Calculated properties

amorphous La₂Sr₂O₅ on a 4H-SiC substrate
functional: dielectric-dependent PBE0
remark: a learned potential made the glass
calculated gate dielectric bandgap: 4.543 eV

amorphous BeO on an InP substrate
functional: dielectric-dependent PBE0
remark: a learned potential made the glass; this method failed its lab check
calculated gate dielectric bandgap: 8.335 eV

amorphous Nb₀.₇Ga₀.₃O₂.₂ on a Si substrate
functional: dielectric-dependent PBE0
remark: a learned potential made the glass; this method failed its lab check
calculated gate dielectric bandgap: 5.667 eV